Calculated properties

Crystal, Space group, Case, Functional, γ_surf [J m-2]
BaMo4Na3O12, "Im-3, #204", (310) surface plane, r2SCAN, 1.20